| Crystal | Space group | Functional | R2SCAN gap with the coupling [eV] |
|---|---|---|---|
| CuHg2AlTe4 | Pmn21 | r²SCAN + spin-orbit coupling | 0.35 |